Computed values

- cubic Pu₃CaCs₄O₁₂ (space group Im3̄m, #229): DFT-r2SCAN E_f -2.58 eV per atom
- La3Ni2Si4 (space group C2/m): DFT-r2SCAN ε2^inter(3 eV) 11, ε2^inter(5 eV) 9.5